First-principles data

* triclinic XeTe₄O₄F₂₀ (P1̄, no. 2): r²SCAN+rVV10 average volume per atom 14.3 Å³ per atom
* Mn3FeS6 (Pm): DFT-HSE06 average volume per atom 18.8 Å³ per atom
* triclinic Li₂FeV(P₂O₇)₂ (P1, no. 1): r²SCAN+U average volume per atom 11.8 Å³ per atom
* hexagonal HfS (P6₃/mmc, no. 194): DFT-PBEsol average volume per atom 16.5 Å³ per atom